With r2SCAN meta-GGA, we obtain for intermetallic VCu5Al2 [P4/mmm] a bulk resistivity times mean free path along the axis where the product is largest of 33.5 ×10⁻¹⁶ Ω m². With r2SCAN meta-GGA, we obtain for Mg4Pd5Bi [P4/mmm] a bulk resistivity times mean free path along the axis where the product is largest of 19.0 ×10⁻¹⁶ Ω m². Calculations on lanthanum magnesium nickel arsenide (La2MgNi3As4) [P-4m2] with r2SCAN meta-GGA yield a bulk resistivity times mean free path along the axis where the product is largest of 37.4 ×10⁻¹⁶ Ω m². With r2SCAN meta-GGA, we obtain for Ca2Pd4Ge3 [Cmce] a bulk resistivity times mean free path along the axis where the product is largest of 17.6 ×10⁻¹⁶ Ω m². With r2SCAN meta-GGA, we obtain for Ca2MgIn [Cmcm] a bulk resistivity times mean free path along the axis where the product is largest of 33.5 ×10⁻¹⁶ Ω m². With r2SCAN meta-GGA, we obtain for Y5GeSi2 [I4/mcm] a bulk resistivity times mean free path along the axis where the product is largest of 40.7 ×10⁻¹⁶ Ω m² and a transport spin polarization Pt of 14 %. Calculations on NbPd9Au2 [P4/mmm] with r2SCAN meta-GGA yield a bulk resistivity times mean free path along the axis where the product is largest of 15.3 ×10⁻¹⁶ Ω m². With r2SCAN meta-GGA, we obtain for intermetallic La3Pt4Sn4 [Immm] a bulk resistivity times mean free path along the axis where the product is largest of 32.1 ×10⁻¹⁶ Ω m².